{"compound": "InAs(111)A on top of Ge₂Sb₂Te₅(0001)", "method": "r2SCAN+rVV10 with HSE06 band edges", "VBM of the film relative to the substrate [eV]": 0.304, "CBM of the film relative to the substrate [eV]": 0.261}
{"compound": "MgF₂(110) on top of SnSb₂Te₄(0001)", "method": "r2SCAN+rVV10 with HSE06 band edges", "VBM of the film relative to the substrate [eV]": -6.50, "CBM of the film relative to the substrate [eV]": 2.91}
{"compound": "cubic CdS(110) on top of KLaTe₂(101̄4)", "method": "r2SCAN+rVV10 with HSE06 band edges", "VBM of the film relative to the substrate [eV]": -0.699, "CBM of the film relative to the substrate [eV]": -0.548}
{"compound": "Pnma SnSe(100) on Fmmm Cs2P3(001)", "method": "r2SCAN+rVV10 with HSE06 band edges", "VBM of the film relative to the substrate [eV]": -1.05, "CBM of the film relative to the substrate [eV]": -1.46}
{"compound": "cubic ZrO₂(111) on top of GeSb₂Te₄(0001)", "method": "r2SCAN+rVV10 with HSE06 band edges", "VBM of the film relative to the substrate [eV]": -2.92}
{"compound": "Ca₂GeO₄(100) on top of RbPrSe₂(101̄1)", "method": "r2SCAN+rVV10 with HSE06 band edges", "remark": "4f levels left out", "VBM of the film relative to the substrate [eV]": -2.21, "CBM of the film relative to the substrate [eV]": 0.73}
{"compound": "monoclinic Ga₂O₃(100) on top of TiO₂(100) [P4₂/mnm]", "method": "r2SCAN+rVV10 with HSE06 band edges", "VBM of the film relative to the substrate [eV]": -0.496, "CBM of the film relative to the substrate [eV]": 0.297}
{"compound": "KCl(110) on top of Mg₂PN₃(100)", "method": "r2SCAN+rVV10 with HSE06 band edges", "VBM of the film relative to the substrate [eV]": -3.41, "CBM of the film relative to the substrate [eV]": -1.97}